DFT results

[r²SCAN with spin–orbit coupling] C16H14CdN6S4 [P-1], holes (remark: The holes are so heavy that they may hop rather than move in bands, which the calculation assumes): Seebeck coefficient α for a doping density of 1e+18/cm³ at 600 K = 784 μV/K, Seebeck coefficient α for a doping density of 1e+19/cm³ at 600 K = 586 μV/K, Seebeck coefficient α for a doping density of 1e+20/cm³ at 600 K = 387 μV/K, Seebeck coefficient α for a doping density of 1e+21/cm³ at 600 K = 190 μV/K
[r²SCAN] BaPtGa [P213]: K_0 = 58 GPa
[r²SCAN] Sc6IrO12 [R-3]: percentage of the positive CTE contribution offset by negative-Grüneisen modes at 300 K (r2SCAN) = 0.00 %, mean linear thermal expansion coefficient at 300 K within the full quasi-harmonic approximation (r2SCAN) = 7.2 ppm/K
[GGA-PBEsol] ordered Mg0.75Zn0.25O [Cmmm], -2% biaxial strain in the (001) plane (remark: without LO-TO splitting): highest optical phonon frequency at Γ = 579 1/cm
[GGA-PBEsol] BaZnSn2 [Cmcm], (001) slab, 7.1 Å film (remark: doubtful): average DOS within approximately ±0.2 eV of the Fermi level = 0.544 states/eV per atom
[r²SCAN] CaLaIrZn [Amm2]: d_NN(Ir–Zn) = 2.60 Å, d_NN(La–Ir) = 3.02 Å, d_NN(Ca–Zn) = 3.07 Å
[r²SCAN+rVV10] Dy3NTe3 [P21/c]: mean Bader basin volume V_Bader of Dy = 17.1 Å3, mean Bader basin volume V_Bader of N = 16.1 Å3, mean Bader basin volume V_Bader of Te = 42.4 Å3
[r²SCAN] MnCm6Si2S14 [P3]: density of states effective mass for electrons = 2.4 m₀, effective density of states for electrons at T = 300 K = 9.1e+19 cm^-3, gap to the next-higher conduction band in the same spin channel = 0.11 eV, effective hole mass = 11 m₀, hole DOS mass m_dh = 9.7 m₀, effective density of states in the valence band at 300 K = 7.6e+20 cm^-3
[r²SCAN with HSE06 band edges] AgCuIn2S4 [I-42m], Cu vacancy, in the growth that favours it most: formation energy ΔE_f with the Fermi level at the center of the bandgap = 0.47 eV
[r²SCAN+rVV10] potassium selenide [Pnma]: electron effective mass along the c axis = 0.30 m₀, electron mass parallel to the a-axis = 0.30 m₀, effective mass of electrons along the crystallographic b axis = 0.31 m₀
[r²SCAN] Nd3NiGaS7 [P63]: average Nd vibrational frequency ω_av = 107 1/cm, average Ni vibrational frequency ω_av = 144 1/cm, average Ga vibrational frequency ω_av = 188 1/cm, average S vibrational frequency ω_av = 238 1/cm
[r²SCAN with HSE06 band edges] NaCl-type magnesium selenide, Mg-site Fe, in the growth that favours it most: defect formation energy of the +2 charge state for E_F at the valence band edge = 0.12 eV, defect formation energy of the +1 charge state for E_F at the valence band edge = -0.27 eV, defect formation energy of the 0 charge state for E_F at the valence band edge = 0.60 eV, defect formation energy of the -1 charge state for E_F at the valence band edge = 3.23 eV
[r²SCAN] Sc3FeSi3 [C2/m]: plasma energy ħω_p = 1.89 eV, RMS Fermi velocity = 2.27 ×10⁵ m/s, product of electrical resistivity ρ and carrier mean free path λ = 32.6 ×10⁻¹⁶ Ω m², minimum plasma energy ħω_p = 1.11 eV, largest principal value of ω_p = 2.19 eV, electrical resistivity times electron mean free path (ρ·λ) for transport along the best axis = 24.2 ×10⁻¹⁶ Ω m²
[r²SCAN+rVV10] BaNiF6(11-20)/InSe(0001) [P63/mmc] interface: interfacial work of separation = 0.26 J/m^2, shortest interatomic distance across the interface = 2.79 Å, interfacial dipole = 1.33 eV
[r²SCAN with spin–orbit coupling] ZrVCl6 [P-31c]: MAE density = -0.015 MJ/m³, magnetic anisotropy ΔE = -0.018 meV per magnetic atom
[PBE0] m-hafnium oxide, complex of interstitial H and O-site F: pair binding energy for (F(O)–H(i))^{2+} from F(O)^{1+} + H(i)^{1+} (isolated defects minus complex) = -0.14 eV, pair binding energy for (F(O)–H(i))^{0} from F(O)^{1+} + H(i)^{1-} (isolated defects minus complex) = 0.44 eV, pair binding energy for (F(O)–H(i))^{2-} from F(O)^{1-} + H(i)^{1-} (isolated defects minus complex) = 0.58 eV
[r²SCAN+D3(BJ)] BaP2O4H4 [Ccce], +1% uniaxial strain along [001]: reciprocal of the direction-averaged inverse hole effective mass = 1.510 m₀
[r²SCAN+U] Li4Cr3V3O12 [P-1]: magnetic moment = 0.0 μ_B/atom
[r²SCAN] Ca3TeSe2 [C2/m]: magnetic moment = 0.0 μ_B/atom
[r²SCAN with spin–orbit coupling] rocksalt scandium nitride, conduction-band electrons (remark: The undoped crystal's own electrons and holes change the coefficient by 10 μV/K or more up to 10¹⁹ per cm³ at 600 K and up to 10¹⁹ at 900 K, and the second set's often at heavier doping and lower temperature too. Those values hang on the gap, and on giving electrons and holes the same relaxation time. r2SCAN usually makes a gap too narrow. HSE06 gives these bands a gap of 0.91 eV): Seebeck coefficient α for a doping density of 1e+18/cm³ at 900 K = -94 μV/K, Seebeck coefficient α for a doping density of 1e+19/cm³ at 900 K = -174 μV/K, Seebeck coefficient α for a doping density of 1e+20/cm³ at 900 K = -205 μV/K, Seebeck coefficient α for a doping density of 1e+21/cm³ at 900 K = -73 μV/K
[r²SCAN] HfTi2Ga [P4/mmm]: volume per atom = 18 A^3/atom
[r²SCAN] Hf24MnSi15 [Imm2], (101) slab: surface energy per unit area = 2.3 J/m^2
[r²SCAN] YScGe2 [Amm2]: elastic tensor component C11 = 169 GPa, elastic tensor component C12 = 74.1 GPa, elastic tensor component C13 = 23.4 GPa, elastic tensor component C22 = 163 GPa, elastic tensor component C23 = 41.9 GPa, elastic tensor component C33 = 200 GPa
[r²SCAN with spin–orbit coupling] CuTaO3 [C2/m] (remark: The undoped crystal's own electrons and holes change the coefficient by 10 μV/K or more up to 10¹⁸ per cm³ at 900 K, and the second set's often at heavier doping and lower temperature too. Those values hang on the gap, and on giving electrons and holes the same relaxation time. r2SCAN usually makes a gap too narrow. HSE06 gives these bands a gap of 2.84 eV; The holes are so heavy that they may hop rather than move in bands, which the calculation assumes): intrinsic electrical conductivity in the most conductive direction divided by the relaxation time at 900 K = 0.00035 ×10¹⁸ per Ω m s, intrinsic conductivity per relaxation time σ/τ at 900 K along the second most conductive axis = 0.00013 ×10¹⁸ per Ω m s, smallest principal value of intrinsic σ/τ at 900 K = 8.5e-05 ×10¹⁸ per Ω m s
[r²SCAN] Ni3SnTe5 [P2/m]: magnetic moment = 0.0 μ_B/atom
[r²SCAN] FePdOTe [P4/nmm]: logarithmic derivative of the magnetic moment with respect to volume = 0.02, bulk modulus = 81.5 GPa
[r²SCAN] Fe8Co [I4/mmm]: root-mean-square displacement of Fe along one axis at 0 K = 0.039 Å, root-mean-square displacement of Co along one axis at 0 K = 0.038 Å
[r²SCAN with HSE06 band edges] Y2O2(O2) [C2/m], O-site N, site 4i at 0.41 0 0.56: emission FWHM at 300 K for electron capture in charge state 0 = 0.76 eV
[r²SCAN] La2Mg4RhCu [Amm2]: La 5d orbital occupancy per atom = 2.7, occupied La 5d band centre relative to E_F = -1.75 eV, La 4f orbital occupancy per atom = 0.2, occupied La 4f band centre relative to E_F = -1.39 eV, Rh 4d orbital occupancy per atom = 8.7, occupied Rh 4d band centre relative to E_F = -2.28 eV
[r²SCAN] Sr3Tm2Si5 [Cmcm] (remark: 4f moments left out; the magnetic order is undecided): largest atomic magnetic moment = 0.08 μ_B, J_s = 0.02 T, absolute spin polarisation at the Fermi level = 8 %
[r²SCAN+U+rVV10] Na3Li3MnBr8 [R-3m]: Mn 3d orbital occupancy per atom = 5.2, centre of gravity of the occupied Mn 3d states with respect to the top of the valence band = -3.14 eV, Br 4p orbital occupancy per atom = 5.7, centre of gravity of the occupied Br 4p states with respect to the top of the valence band = -1.88 eV
[r²SCAN] SmGa6 [P4/nbm]: CIELAB lightness L* = 83, redness (a*) = 2, CIELAB b* (+ yellow, − blue) = -1, C*_ab = 2